{"compound": "monoclinic Al1 In3 N4", "space_group": "Cm, no. 8", "method": "LDA", "cell volume V [Å³]": 222.2, "number of formula units Z": 2}
{"compound": "In4BAs5", "space_group": "Imm2", "method": "PBEsol", "cell volume (Z = 2) [Å³]": 494.0}
{"compound": "Fe2CoNi", "space_group": "P4/mmm", "method": "PBEsol", "unit-cell volume [Å³]": 43.89, "number of atoms in the cell": 4, "volume per atom [Å³]": 10.97}
{"compound": "orthorhombic O3 Sr1 Zr1", "space_group": "Imma, no. 74", "method": "PBE", "cell volume V [Å³]": 282.5, "number of atoms in the cell": 20}
{"compound": "Mg2Ge2P3As", "space_group": "C2", "method": "r2SCAN", "cell volume [Å³]": 362.7, "number of atoms in the cell": 16, "volume per atom [Å³]": 22.67}
{"compound": "Eu2W3O12", "space_group": "C2/c", "method": "revPBE", "volume of the conventional unit cell (68 atoms) [Å³]": 1038}
{"compound": "tetragonal Al4 H1 La2", "space_group": "P-4m2, no. 115", "method": "r2SCAN", "unit cell volume (Z = 1) [Å³]": 146.1}
{"compound": "Cu2AgAlS4", "space_group": "I-42m", "method": "LDA", "unit cell volume (Z = 2) [Å³]": 291.2}
{"compound": "tetragonal As1 Se2 Si1 Zr2", "space_group": "P-4m2, no. 115", "method": "r2SCAN", "volume of the conventional unit cell [Å³]": 124.1, "number of atoms in the cell": 6}
{"compound": "hexagonal Cd5 La3 Zn1", "space_group": "P-62m, no. 189", "method": "r2SCAN", "cell volume [Å³]": 236.7, "number of formula units Z": 1, "volume per atom [Å³]": 26.30}
{"compound": "orthorhombic Co1 O2 Rb1", "space_group": "Ima2, no. 46", "method": "r2SCAN+U", "unit cell volume (16 atoms) [Å³]": 263.7}
{"compound": "tetragonal Nb1 O6 Sb1 Sr2", "space_group": "P4/mmm, no. 123", "method": "SevenNet-0 (machine-learned potential)", "unit cell volume (10 atoms) [Å³]": 146.1, "volume per atom [Å³]": 14.61}
{"compound": "monoclinic Nb10 Ta1", "space_group": "C2/m, no. 12", "method": "r2SCAN", "unit-cell volume [Å³]": 396.4, "number of atoms in the cell": 22}
{"compound": "trigonal Co6 Fe1 Pd1", "space_group": "P3m1, no. 156", "method": "r2SCAN", "volume of the unit cell (8 atoms) [Å³]": 92.32, "volume per atom [Å³]": 11.54}
{"compound": "BaSr2Hf3O9", "space_group": "P4/mmm", "method": "PBEsol", "cell volume [Å³]": 208.7, "number of atoms in the cell": 15}
{"compound": "cubic As1 K1 Na1 O6 Ta1", "space_group": "F-43m, no. 216", "method": "PBE", "volume of the unit cell [Å³]": 458.1, "number of formula units Z": 4}